Simulation summary

Task: estimate the optB86b-vdW result for tetracobalt nitride (space group Pm-3m, no. 221).
Answer: average volume per atom 10.1 Å3/atom

Task: estimate the DFT-r2SCAN result for ZnPt4Sr2Ge3 (space group P-4m2, no. 115).
Answer: interband contribution to ε_2 at 0.5 eV 73, interband contribution to ε_2 at 0.75 eV 50, interband contribution to ε_2 at 1 eV 28, interband contribution to ε_2 at 1.25 eV 19, interband contribution to ε_2 at 1.5 eV 16 and interband contribution to ε_2 at 2 eV 11